- polar orthorhombic hafnium oxide (Pca21, orthorhombic), Y substitutional on Hf paired with a Ta substitutional on Hf: HSE06 (remark: some electrons of Ta_Hf–Y_Hf(-3) may be the host's own) metastable (3-/2-) thermodynamic transition level above the valence band edge 5.31 eV, metastable (3-/2-) thermodynamic transition level below the conduction band edge 0.78 eV
- disilicon dinitride oxide (Si2N2O) (Cmc21, orthorhombic), vacancy on the N sublattice paired with a B substitutional on Si: HSE06 (remark: B_Si–v_N(+2) can rearrange into a lower defect; B_Si–v_N can rearrange into a lower defect) metastable (+/2+) thermodynamic transition level above the valence band edge 1.34 eV, metastable (+/2+) thermodynamic transition level below the conduction band edge 5.26 eV
- wurtzite GaN (P63mc), C on N's site next to Zn on Ga's site: HSE06 metastable (0/+) thermodynamic transition level above the valence band edge 0.05 eV, metastable (0/+) thermodynamic transition level below the conduction band edge 3.14 eV, metastable (-/0) thermodynamic transition level above the valence band edge 0.67 eV, metastable (-/0) thermodynamic transition level below the conduction band edge 2.52 eV
- gallium phosphide (GaP), S substitutional on P paired with a S substitutional on P: r2SCAN metastable (+/2+) thermodynamic transition level above the valence band edge 1.57 eV
- alpha-Al2O3 (R-3c), F on O's site next to Mg on Al's site: r2SCAN metastable (2-/-) thermodynamic transition level above the valence band edge 6.71 eV
- indium phosphide (InP), P antisite on the In site paired with an O substitutional on P: HSE06 metastable (2+/3+) thermodynamic transition level above the valence band edge 0.82 eV, metastable (2+/3+) thermodynamic transition level below the conduction band edge 0.53 eV
- beta-gallium oxide, N substitutional on O: r2SCAN metastable (3+/4+) thermodynamic transition level above the valence band edge 0.09 eV, metastable (2+/3+) thermodynamic transition level above the valence band edge -0.08 eV
- cubic boron arsenide (F-43m, cubic), interstitial H paired with a Be substitutional on B: HSE06 metastable (-/0) thermodynamic transition level above the valence band edge 1.61 eV, metastable (-/0) thermodynamic transition level below the conduction band edge 0.21 eV, metastable (2-/-) thermodynamic transition level above the valence band edge 1.38 eV, metastable (2-/-) thermodynamic transition level below the conduction band edge 0.45 eV
- hexagonal lanthanum oxide (P-3m1, trigonal), vacancy on the La sublattice: PBE0 (remark: the host may rearrange around v_La(-1)) metastable (2-/-) thermodynamic transition level above the valence band edge 2.47 eV
- aluminum arsenide (AlAs), interstitial H paired with an O substitutional on As: r2SCAN metastable (+/2+) thermodynamic transition level above the valence band edge 0.54 eV